DFT results

K(110)/GaN(11−20)
functional: r2SCAN+rVV10
interfacial spacing d: 2.07 Å

Sc(0001) on W2C(111) (ζ-Fe2N structure)
functional: r2SCAN+rVV10
interfacial spacing d: 1.25 Å

Ru(0001)/NaF(110)
functional: r2SCAN+rVV10
interfacial spacing d: 2.46 Å

Ta(110)/HfC(110)
functional: r2SCAN+rVV10
interfacial spacing d: 1.25 Å

Os(0001)/KCl(001)
functional: r2SCAN+rVV10
interfacial spacing d: 2.59 Å

Pd(111) on CoSi(001) (FeSi structure)
functional: r2SCAN+rVV10
interfacial spacing d: 1.86 Å

Rh(001)/SrO-terminated SrTiO3(001)
functional: r2SCAN+rVV10
interfacial spacing d: 2.34 Å

Ag(111)/WO3(001)
functional: r2SCAN+rVV10
interfacial spacing d: 1.90 Å